Computed values

[r2SCAN+rVV10] tungsten ditelluride (WTe2) (P-6m2), 600 K: median velocity of phonons carrying heat along the worst-conducting direction = 1.2 km/s, median lifetime of heat-carrying phonons along the direction of lowest thermal conductivity = 100 ps
[DFT-HSE06] TiSi2O6 (Pbcn): computed smallest valence-to-conduction band separation at the same k-point = 5.27 eV, crystallographic density Dx = 3.22 g/cm³
[r2SCAN+SOC] Ti2Co3In (P-3m1): total spin magnetisation (μ₀M_spin) = 0.28 T
[r2SCAN+rVV10] Ba4CaLa3Te8 (R-3m): ωp = 3.19 eV, Fermi velocity vF (rms) = 6.13 ×10⁵ m/s, product of electrical resistivity ρ and carrier mean free path λ = 30.3 ×10⁻¹⁶ Ω m²
[DFT-HSE06] CsK3Li2Sb2 (Pm): heat of formation = -0.5 eV atom⁻¹
[rVV10] Ta2S (P4/nmm), sheet, 1 layer: cleavage energy = 0.7 J/m2
[DFT-r2SCAN] Hf2TaVGe2 (Immm): electronic density of states N(EF) with SO coupling = 0.42 per eV per atom
[DFT-r2SCAN] Na4ZnO3 (Cc): E above hull = 28 meV/atom, atomisation energy per atom = 3.25 eV atom⁻¹, crystallographic density Dx = 2.91 g/cm³